Computed values

formula  space group  method  result
C₁₀H₁₈O₄S₂  P2₁/c, monoclinic  r²SCAN+rVV10 shifted to the HSE06 gap  refractive index at 10° from [001] at a wavelength of 589 nm 1.61; refractive index along the b axis at 589 nm 1.65; real part of the refractive index at 589 nm with the electric field 38° off the a axis 1.72
PuH₂Cl₈  P1̄, triclinic  r²SCAN+rVV10 shifted to the HSE06 gap  principal refractive index at 589 nm (9° from b) 2.12; real part of the refractive index at 589 nm with the electric field 29° off the a axis 2.72; refractive index at 45° from [001] at a wavelength of 589 nm 2.77
C₁₂H₁₂N₄O₂S  P1̄, triclinic  r²SCAN+rVV10 shifted to the HSE06 gap  real part of the refractive index at 589 nm with the electric field 50° off the a axis 1.56; refractive index at 22° from [001] at a wavelength of 589 nm 2.23; real part of the refractive index at 589 nm with the electric field 42° off the a axis 2.32
LaSe2F  C2/m  r²SCAN shifted to the HSE06 gap  refractive index along the b axis at 589 nm 2.55; refractive index along a* (λ = 589 nm) 2.76; refractive index at 589 nm for light polarized along c 3.30
NaMgAl(SO4)3  R3c  r²SCAN shifted to the HSE06 gap  refractive index at 589 nm (E ⊥ c) 1.55; refractive index at 589 nm for light polarized along c 1.57
HoYNBr3  C2/m  r²SCAN+rVV10 shifted to the HSE06 gap  real part of the refractive index at 589 nm with the electric field 21° off the a axis 2.10; refractive index along the b axis at 589 nm 2.13; refractive index at 53° from [001] at a wavelength of 589 nm 2.17
LiFe₂I₂Br₆  P1̄, triclinic  r²SCAN+U+rVV10 shifted to the HSE06 gap  real part of the refractive index at 589 nm with the electric field 52° off the a axis 2.13; refractive index at 38° from [001] at a wavelength of 589 nm 2.41; principal refractive index at 589 nm (45° from b) 2.75
LaTeF  P-6m2  r²SCAN shifted to the HSE06 gap  refractive index at 589 nm (E ⊥ c) 2.76; refractive index at 589 nm for light polarized along c 3.10
Ba₂TbO₃Cl  P4/nmm, tetragonal  r²SCAN shifted to the HSE06 gap  refractive index at 589 nm (E ⊥ c) 1.89; refractive index at 589 nm for light polarized along c 1.93
AgScZrSe₄  Imma, orthorhombic  r²SCAN+rVV10 shifted to the HSE06 gap  refractive index along the a axis at 589 nm 3.67; refractive index along the b axis at 589 nm 3.47; refractive index at 589 nm for light polarized along c 3.80
ordered Ba₂NI₀.₅Br₀.₅  R3̄m, rhombohedral  r²SCAN+rVV10 shifted to the HSE06 gap  refractive index at 589 nm (E ⊥ c) 2.44; refractive index at 589 nm for light polarized along c 2.46
C8N4S3  P21/c  r²SCAN+rVV10 shifted to the HSE06 gap  refractive index at 56° from [001] at a wavelength of 589 nm 1.73; real part of the refractive index at 589 nm with the electric field 22° off the a axis 2.41; refractive index along the b axis at 589 nm 2.42
C6H4O2N2  P-1  r²SCAN+rVV10 shifted to the HSE06 gap  principal refractive index at 589 nm (26° from b) 1.49; real part of the refractive index at 589 nm with the electric field 40° off the a axis 2.18; real part of the refractive index at 589 nm with the electric field 51° off the a axis 2.57
USe2I2  P-1  r²SCAN+rVV10 shifted to the HSE06 gap  refractive index at 14° from [001] at a wavelength of 589 nm 2.39; principal refractive index at 589 nm (24° from b) 2.57; real part of the refractive index at 589 nm with the electric field 59° off the a axis 2.64
GeSbCl  P2/m, monoclinic  r²SCAN+rVV10 shifted to the HSE06 gap  589 nm index of refraction with vibration direction nearly normal to (001) 2.68; real part of the refractive index at 589 nm with the electric field 4° off the a axis 3.55; refractive index along the b axis at 589 nm 4.11
K₃NaCr₂Br₉  P3̄m1, trigonal  r²SCAN+U+rVV10 shifted to the HSE06 gap  refractive index at 589 nm (E ⊥ c) 1.88; refractive index at 589 nm for light polarized along c 1.74
AcGeF₇  P2₁/m, monoclinic  r²SCAN shifted to the HSE06 gap  refractive index along the b axis at 589 nm 1.46; refractive index at 25° from [001] at a wavelength of 589 nm 1.47; real part of the refractive index at 589 nm with the electric field 37° off the a axis 1.47
AmBr₂  Pnma, orthorhombic  r²SCAN+rVV10 shifted to the HSE06 gap  refractive index along the a axis at 589 nm 2.19; refractive index along the b axis at 589 nm 2.30; refractive index at 589 nm for light polarized along c 2.25
Ba₂La₂Mn₄O₁₁  Cmmm, orthorhombic  r²SCAN+U shifted to the HSE06 gap  refractive index along the a axis at 589 nm 2.69; refractive index along the b axis at 589 nm 2.47; refractive index at 589 nm for light polarized along c 2.65
PbTcO₄I  C2/m, monoclinic  r²SCAN+rVV10 shifted to the HSE06 gap  refractive index along the b axis at 589 nm 2.33; real part of the refractive index at 589 nm with the electric field 4° off the a axis 2.56; 589 nm index of refraction with vibration direction nearly normal to (001) 2.85
C₁₁H₈Br₂  P1̄, triclinic  r²SCAN+rVV10 shifted to the HSE06 gap  principal refractive index at 589 nm (30° from b) 1.69; real part of the refractive index at 589 nm with the electric field 37° off the a axis 2.08; refractive index at 50° from [001] at a wavelength of 589 nm 2.32
RbF·2H₂O  Pmc2₁, orthorhombic  r²SCAN+rVV10 shifted to the HSE06 gap  refractive index along the a axis at 589 nm 1.40; refractive index along the b axis at 589 nm 1.39; refractive index at 589 nm for light polarized along c 1.40
C₁₁H₁₃BrN₂O₂S₂  P1̄, triclinic  r²SCAN+rVV10 shifted to the HSE06 gap  real part of the refractive index at 589 nm with the electric field 49° off the a axis 1.60; principal refractive index at 589 nm (9° from b) 2.03; refractive index at 31° from [001] at a wavelength of 589 nm 2.61
Rb₂Ce₂VSe₆  C2/m, monoclinic  r²SCAN+rVV10 shifted to the HSE06 gap  refractive index at 4° from [001] at a wavelength of 589 nm 2.64; n (λ = 589 nm, E nearly ⊥ bc) 2.88; refractive index along the b axis at 589 nm 3.03